* monoclinic Cu2HgSiTeS3 [Cm]: r2SCAN e-ph coupling parameter for 0.1 doped holes per atom using the r²SCAN functional 0.25, r2SCAN logarithmically averaged phonon energy ħω_log at a doping of 0.1 holes per atom 12.7 meV, anisotropic Tc at a doping of 0.1 holes per atom (r2SCAN) 0.0 K, superconducting critical temperature Tc at a hole concentration of 0.1 per atom in r2SCAN 0.0 K
* tetragonal Ag2CuAsSe4 [I-4]: r2SCAN e-ph coupling parameter for 0.1 doped holes per atom using the r²SCAN functional 0.61, r2SCAN logarithmically averaged phonon energy ħω_log at a doping of 0.1 holes per atom 6.4 meV, anisotropic Tc at a doping of 0.1 holes per atom (r2SCAN) 1.7 K, superconducting critical temperature Tc at a hole concentration of 0.1 per atom in r2SCAN 1.5 K
* tetragonal CdAs2 [I4122]: r2SCAN e-ph coupling parameter for 0.1 doped holes per atom using the r²SCAN functional 1.21, r2SCAN logarithmically averaged phonon energy ħω_log at a doping of 0.1 holes per atom 7.8 meV, anisotropic Tc at a doping of 0.1 holes per atom (r2SCAN) 8.7 K, superconducting critical temperature Tc at a hole concentration of 0.1 per atom in r2SCAN 8.4 K